formula, symmetry, system, method, remark, result
Cu2TiTe3, C2/m, "Ti on Cu's site, site 4i at 0.05 0 0.15", r2SCAN with HSE06 band edges, further charges may be stable, no. of unpaired electrons for defect charge +1 2
Sn2(SO4)3, #2, "nitrogen atom occupying an oxygen lattice site, atomic position 2i: 0.31, 0.77, 0.03", r2SCAN+rVV10 with HSE06 band edges, -, no. of unpaired electrons for defect charge +1 0.00; no. of unpaired electrons for defect charge 0 1; no. of unpaired electrons for defect charge -1 0.00